1. cubic BAs (F-43m), electrons: PBEsol on HSE06 bands+SOC (remark: The power factor isn't converged with the carriers' mesh of wavevectors) 300 K drift mobility 1900 cm²/(V s), weighted mobility μw at room temperature 2400 cm²/(V s), D(300 K) 49 cm²/s, transport lifetime τtr at room temperature 310 fs, acoustic-mode share of the electrical resistance to the nearest 5 per cent 70, conductivity effective mass at room temperature 0.29 m₀
2. 1T-HfS2 (P-3m1), holes: PBEsol on HSE06 bands+SOC (remark: The mobility isn't shown to be converged with the carriers' mesh of wavevectors; The power factor isn't converged with the carriers' mesh of wavevectors) drift mobility along the a axis at room temperature 9.5 cm²/(V s), drift mobility along the c axis at room temperature 41 cm²/(V s)
3. 1T-hafnium diselenide, conduction electrons: PBEsol on HSE06 bands+SOC (remark: The power factor isn't converged with the carriers' mesh of wavevectors) drift mobility along the a axis at room temperature 55 cm²/(V s), drift mobility along the c axis at room temperature 19 cm²/(V s)